Calculated properties

r2SCAN meta-GGA predicts that monoclinic aluminium niobate (C2/m) (at 300 kelvin) has a cubic forces at classical thermal displacements percent of harmonic of 13, a four phonon percent of heat carrying phonons scattering of 7 and a tunnelling percent of conductivity of 3.

r2SCAN meta-GGA predicts that monoclinic B4 Cu1 O10 Y2 (P2_1/c) (at 300 kelvin) has a cubic forces at classical thermal displacements percent of harmonic of 11, a four phonon percent of heat carrying phonons scattering of 4 and a tunnelling percent of conductivity of 7.

r2SCAN meta-GGA gives orthorhombic calcium selenate (Cmce) (at 600 kelvin) a cubic forces at classical thermal displacements percent of harmonic of 21, a four phonon percent of heat carrying phonons scattering of 20 and a tunnelling percent of conductivity of 27.

r2SCAN+U predicts that MnAl2TeO8 (Cmmm) (at 600 K) has a cubic forces at classical thermal displacements percent of harmonic of 16, a four phonon percent of heat carrying phonons scattering of 6 and a tunnelling percent of conductivity of 4.

r2SCAN meta-GGA predicts that trigonal Be2 Ca1 P2 (P-3m1) (at 600 kelvin) has a cubic forces at classical thermal displacements percent of harmonic of 27, a four phonon percent of heat carrying phonons scattering of 12 and a tunnelling percent of conductivity of 2.

r2SCAN meta-GGA predicts that trigonal Ba1 Bi2 O6 (P-31m) (at 600 kelvin) has a cubic forces at classical thermal displacements percent of harmonic of 22, a four phonon percent of heat carrying phonons scattering of 12 and a tunnelling percent of conductivity of 11.

r2SCAN+U predicts that tetragonal Cr1 Fe1 O6 Te1 (P4_2nm) (at 300 kelvin) has a cubic forces at classical thermal displacements percent of harmonic of 13, a four phonon percent of heat carrying phonons scattering of 3 and a tunnelling percent of conductivity of 1.

r2SCAN+rVV10 predicts that orthorhombic lanthanum yttrium sulfide (Pnma) (at 600 kelvin) has a cubic forces at classical thermal displacements percent of harmonic of 25, a four phonon percent of heat carrying phonons scattering of 28 and a tunnelling percent of conductivity of 42.

r2SCAN meta-GGA gives Ca3SiO (Pnma) (at 600 K) a cubic forces at classical thermal displacements percent of harmonic of 20, a four phonon percent of heat carrying phonons scattering of 25 and a tunnelling percent of conductivity of 29.

r2SCAN meta-GGA predicts that Cs3B6H12S4Br (P63mc) (at 300 K) has a cubic forces at classical thermal displacements percent of harmonic of 16.

r2SCAN+rVV10 gives triclinic titanium(IV) iodate (P-1) (at 300 kelvin) a cubic forces at classical thermal displacements percent of harmonic of 15, a four phonon percent of heat carrying phonons scattering of 16 and a tunnelling percent of conductivity of 28.

r2SCAN meta-GGA predicts that rhombohedral Ca1 Hf4 O24 P6 (R-3) (at 300 kelvin) has a cubic forces at classical thermal displacements percent of harmonic of 13.

r2SCAN+U gives 6H-Ba3Cr2WO9 (P6_3/mmc) (at 300 kelvin) a cubic forces at classical thermal displacements percent of harmonic of 16, a four phonon percent of heat carrying phonons scattering of 5 and a tunnelling percent of conductivity of 5.

r2SCAN meta-GGA gives Bi2CuIrO8 (Cmmm) (at 600 K) a cubic forces at classical thermal displacements percent of harmonic of 22, a four phonon percent of heat carrying phonons scattering of 21 and a tunnelling percent of conductivity of 14.

r2SCAN meta-GGA predicts that hexagonal Ga5 H1 O8 (P6_3mc) (at 300 kelvin) has a cubic forces at classical thermal displacements percent of harmonic of 15, a four phonon percent of heat carrying phonons scattering of 11 and a tunnelling percent of conductivity of 9.

r2SCAN meta-GGA predicts that B2 TiCo (Pm-3m) (at 300 K) has a cubic forces at classical thermal displacements percent of harmonic of 11, a four phonon percent of heat carrying phonons scattering of 17 and a tunnelling percent of conductivity of 0.00.

r2SCAN+U gives trigonal Co1 F6 Sr1 Zn1 (P-31c) (at 300 kelvin) a cubic forces at classical thermal displacements percent of harmonic of 25, a four phonon percent of heat carrying phonons scattering of 11 and a tunnelling percent of conductivity of 13.

r2SCAN meta-GGA predicts that trigonal Al12 Ca1 O27 Si4 (P-3) (at 600 kelvin) has a cubic forces at classical thermal displacements percent of harmonic of 15, a four phonon percent of heat carrying phonons scattering of 10 and a tunnelling percent of conductivity of 33.

r2SCAN+U+rVV10 gives tetragonal As2 O9 V3 (P4bm) (at 300 kelvin) a cubic forces at classical thermal displacements percent of harmonic of 15, a four phonon percent of heat carrying phonons scattering of 6 and a tunnelling percent of conductivity of 6.

r2SCAN meta-GGA gives double perovskite Ba2ScSbO6 (at 600 kelvin) a cubic forces at classical thermal displacements percent of harmonic of 21, a four phonon percent of heat carrying phonons scattering of 12 and a tunnelling percent of conductivity of 10.

r2SCAN meta-GGA predicts that monoclinic B6 Na2 O11 Zn1 (C2/c) (at 300 kelvin) has a cubic forces at classical thermal displacements percent of harmonic of 12, a four phonon percent of heat carrying phonons scattering of 32 and a tunnelling percent of conductivity of 43.

r2SCAN meta-GGA gives Ca2MgWO6 (P21/c) (at 600 K) a cubic forces at classical thermal displacements percent of harmonic of 21, a four phonon percent of heat carrying phonons scattering of 12 and a tunnelling percent of conductivity of 26.

r2SCAN meta-GGA gives RuSe2 (Pa-3) (at 600 K) a cubic forces at classical thermal displacements percent of harmonic of 15, a four phonon percent of heat carrying phonons scattering of 11 and a tunnelling percent of conductivity of 2.

r2SCAN+U gives monoclinic Ag2 Cu1 Mn1 O4 (P2/m) (at 600 kelvin) a cubic forces at classical thermal displacements percent of harmonic of 23, a four phonon percent of heat carrying phonons scattering of 24 and a tunnelling percent of conductivity of 6.